Simulation summary

SevenNet-l3i5 (machine-learned potential) gives SrCaZr2O6 in Pmm2, #25 a cell volume of 148.7 Å³, a number of formula units Z of 1 and a volume per atom of 14.87 Å³.

PBEsol predicts that ScNbO4 in P-4m2, #115 has a cell volume (6 atoms) of 62.45 Å³.

PBEsol gives CsCaBr3 in P4/mbm, #127 a cell volume (10 atoms) of 356.0 Å³ and a volume per atom of 35.60 Å³.

r²SCAN+U predicts that rutile-type FeO2 has a cell volume of 60.60 Å³ and a number of atoms in the cell of 6.

r2SCAN predicts that Cs3NO4 in P-43m, #215 has a cell volume of 177.1 Å³ and a number of atoms in the cell of 8.

optPBE-vdW predicts that Mg2CrFeAl2O8 in Imm2, #44 (remark: not the ground state) has a cell volume (Z = 2) of 285.2 Å³.

r²SCAN+U gives BiGaO3 in R3c, #161 a cell volume (hexagonal axes, Z = 6) of 363.9 Å³.

r2SCAN predicts that PaAgSbN in P4/nmm, #129 has a cell volume of 156.5 Å³ and a number of formula units Z of 2.

HSE06 gives ordered Sc2Al0.5Ga0.5N in P-6m2, #187 a cell volume (8 atoms) of 127.2 Å³.

r²SCAN+rVV10 predicts that Zn2PdIrS5 in Pm, #6 has a cell volume (72 atoms) of 1316 Å³ and a volume per atom of 18.28 Å³.

PBE predicts that rock-salt AlP in Fm-3m has a cell volume (8 atoms) of 130.4 Å³.

PBEsol gives SnTi2CGe2 in I-4m2, #119 a cell volume of 244.8 Å³ and a number of atoms in the cell of 12.

HSE06 gives Zr2CuP in Amm2, #38 a cell volume of 136.1 Å³ and a number of atoms in the cell of 8.

r2SCAN gives Ga2ReN3 in Cmc21, #36 a cell volume (Z = 4) of 277.0 Å³.

r2SCAN gives rutile SnO2 a cell volume of 72.51 Å³ and a number of atoms in the cell of 6.

r2SCAN gives RbK2CuSi4 in Ama2, #40 a cell volume of 946.9 Å³ and a number of atoms in the cell of 32.

PBEsol predicts that LaAu2Sn2 in P4/nmm has a cell volume (Z = 2) of 238.7 Å³ and a volume per atom of 23.87 Å³.

r²SCAN+rVV10 gives C14H12O3 in P-1, #2 a cell volume of 554.5 Å³ and a number of atoms in the cell of 58.

r2SCAN gives SrCa5O6 in C2/m, #12 a cell volume of 343.9 Å³ and a number of formula units Z of 2.

r2SCAN gives NbV6W2 in P-3m1, #164 a cell volume of 130.6 Å³ and a number of formula units Z of 1.

PET-OMAD-S (machine-learned potential) gives BaPtSnGe2 in Fmm2 a cell volume of 458.8 Å³ and a number of formula units Z of 4.

MS2 gives AlOCl in Pmmn, #59 a cell volume (Z = 2) of 94.56 Å³.

PET-OMAD-S (machine-learned potential) gives GaNbC2 in P63mc, #186 a cell volume of 106.7 Å³ and a number of formula units Z of 2.

r2SCAN predicts that HfNbAlC in P-6m2 has a cell volume (16 atoms) of 247.8 Å³.

r2SCAN gives W10Os2C7 in R-3m, #166 a cell volume (hexagonal axes, 57 atoms) of 667.5 Å³ and a volume per atom of 11.71 Å³.

PBE gives RbPt2S3 in R-3m, #166 a cell volume (hexagonal axes) of 913.3 Å³, a number of atoms in the cell of 36 and a volume per atom of 25.37 Å³.

r²SCAN+rVV10 gives CdIn2Se4 in I-42m a cell volume (Z = 2) of 397.2 Å³.

r2SCAN gives BiSn2Te2 in I4/mmm, #139 a cell volume of 653.2 Å³ and a number of atoms in the cell of 20.

r2SCAN predicts that Sr2Pb in Pnma, #62 has a cell volume (Z = 4) of 469.5 Å³ and a volume per atom of 39.12 Å³.

r2SCAN gives V3Mo7 in C2/m, #12 a cell volume of 297.2 Å³ and a number of atoms in the cell of 20.

MACE-MPA-0 (machine-learned potential) predicts that BaNbAsO6 in P312, #149 has a cell volume of 138.3 Å³ and a number of atoms in the cell of 9.

PET-MAD-S 1.6 (machine-learned potential) predicts that Ge3Si in Cm, #8 has a cell volume of 530.7 Å³ and a number of formula units Z of 6.